With PET-MAD-S 1.6 (machine-learned potential), we obtain for VAgZn6 (P4/mmm, No. 123) (remark: doubtful: it relaxed to a cell whose proportions differ from the given one's by over 8%) a cell volume of 114.1 Å³ and a number of formula units Z of 1.
Calculations on CdCu7S5Se3 (P3m1, No. 156) with DFT-PBEsol yield a unit-cell volume (Z = 1) of 300.0 Å³.
Calculations on nickel rhodite (Imma, No. 74) with r2SCAN+U yield a cell volume (28 atoms) of 307.7 Å³.
Calculations on LiBGeO4 (I-4, No. 82) with DFT-PBEsol yield a unit cell volume (14 atoms) of 140.5 Å³.
Calculations on MgYCoCu3 (R3m, No. 160) with r2SCAN-L yield a volume of the unit cell (hexagonal axes, Z = 3) of 270.3 Å³.
With hybrid DFT (HSE06), we obtain for Sn2Ge7Si (P1, No. 1) a unit cell volume of 247.8 Å³ and a number of formula units Z of 1.
With TPSS, we obtain for SiSn (Pmma, No. 51) a conventional cell volume of 109.6 Å³ and a number of formula units Z of 2.
With PET-OMat-S (machine-learned potential), we obtain for CdMnO2 (C2/m, No. 12) (remark: doubtful) a cell volume of 100.5 Å³ and a number of formula units Z of 2.
With DFT (r2SCAN), we obtain for Mg2TaNbN4 (P2/m, No. 10) a conventional cell volume (8 atoms) of 83.20 Å³.
Calculations on Na3CuNb2Sb2O12 (P-1, No. 2) with DFT (r2SCAN) yield a volume of the unit cell (Z = 2) of 532.0 Å³.
With DFT (r2SCAN), we obtain for iron monosulfide (P321, No. 150) a cell volume V (Z = 6) of 180.0 Å³.
Calculations on Cu2WS7 (Cm) with r2SCAN+D4 yield a unit cell volume (Z = 4) of 929.2 Å³.
With DFT-PBE, we obtain for HfZr2NbO8 (Pmm2, No. 25) a unit cell volume (12 atoms) of 135.1 Å³.
Calculations on Ge7STe6 (R-3m, No. 166) with DFT (r2SCAN) yield a volume of the conventional unit cell (hexagonal axes) of 1071 Å³ and a number of atoms in the cell of 42.
With DFT-PBE, we obtain for Ge4Si (C2/m) a cell volume (20 atoms) of 463.6 Å³.
With PET-OMat-S (machine-learned potential), we obtain for Sr2AgAuAs2 (P-6m2, No. 187) a conventional cell volume of 153.2 Å³ and a number of formula units Z of 1.
With BEEF-vdW, we obtain for SnAg2SbBi2 (Cm) a cell volume V of 351.0 Å³ and a number of atoms in the cell of 12.
With DFT-PBE, we obtain for KSn2AsBr2 (P-6m2, No. 187) a cell volume (6 atoms) of 191.8 Å³.
With DFT (r2SCAN), we obtain for TaRh2 (C2/m, No. 12) a unit cell volume (Z = 4) of 180.7 Å³.
Calculations on HfCuCd (P4/nmm, No. 129) with r2SCAN+SOC yield a cell volume V of 111.2 Å³ and a number of atoms in the cell of 6.
Calculations on Mn4Si3Ge (R3, No. 146) with PET-OMat-S (machine-learned potential) yield a unit cell volume (hexagonal axes) of 288.7 Å³ and a number of formula units Z of 3.
Calculations on Au4SiP (R-3m, No. 166) with TM yield a unit cell volume (hexagonal axes, Z = 3) of 319.7 Å³ and a volume per atom of 17.76 Å³.
Calculations on KZnSb (P63/mmc) with HSEsol yield a conventional cell volume of 183.5 Å³ and a number of formula units Z of 2.
With MACE-MPA-0 (machine-learned potential), we obtain for Na2SnCSiO7 (P2_1/m, No. 11) a cell volume V of 332.9 Å³ and a number of formula units Z of 2.